First-principles data

yttrium indium aluminum nitride (Y$_{3}$InAlN$_{5}$) [R3m] | revTPSS | cell volume (hexagonal axes): 390.2 Å³ | number of formula units Z: 3
BaBrCl [Pnma] | PET-OMAD-S (machine-learned potential) | cell volume: 388.9 Å³ | number of atoms in the cell: 12
barium silver titanium selenide (BaAg$_{2}$TiSe$_{4}$) [Cc] | r2SCAN | cell volume (32 atoms): 947.2 Å³
beryllium thallium bromide (BeTlBr$_{3}$) [C2/m] | r2SCAN | cell volume (Z = 4): 593.9 Å³ | volume per atom: 29.70 Å³
NaCo3O6 [C2] | r²SCAN+U | cell volume (Z = 2): 227.2 Å³
O$_{4}$Pr$_{4}$Se$_{3}$ [Amm2] | r2SCAN | cell volume: 454.1 Å³ | number of atoms in the cell: 22 | volume per atom: 20.64 Å³
nickel gold tin antimonide (NiAuSn$_{8}$Sb$_{10}$) [Cmmm] | PET-OMat-S (machine-learned potential) | cell volume (40 atoms): 1117 Å³ | volume per atom: 27.93 Å³
W$_{2}$IrPt intermetallic [Pmmm] | PBEsol | cell volume: 59.56 Å³ | number of atoms in the cell: 4
strontium calcium oxide (SrCaO$_{4}$) [C2] | r2SCAN | cell volume: 166.2 Å³ | number of formula units Z: 2
Eu4Fe3C6 [R-3m] | PBE+U | cell volume (hexagonal axes): 562.8 Å³ | number of formula units Z: 3
WMo$_{2}$ intermetallic [P$\bar{3}$m1] | PET-OMat-S (machine-learned potential) | cell volume (3 atoms): 47.75 Å³ | volume per atom: 15.92 Å³
lanthanum aluminum gallium oxide (La$_{2}$AlGaO$_{6}$) [R$\bar{3}$] | PBE | cell volume (hexagonal axes): 349.8 Å³ | number of formula units Z: 3
potassium uranium plutonium oxide (K$_{2}$UPuO$_{6}$) [Fm$\bar{3}$m] | r²SCAN+U | cell volume: 640.0 Å³ | number of formula units Z: 4
zinc manganese oxide (ZnMn$_{2}$O$_{4}$) [I4$_{1}$/a] | PBEsol (remark: not the ground state) | cell volume: 297.2 Å³ | number of formula units Z: 4 | volume per atom: 10.62 Å³
indium gallium nitride (InGaN$_{2}$) [R$\bar{3}$m] | GFN1-xTB (tight binding) | cell volume (hexagonal axes): 151.0 Å³ | number of atoms in the cell: 12
Ca2GaAlO5 [Cmc21] | r2SCAN | cell volume (Z = 4): 402.8 Å³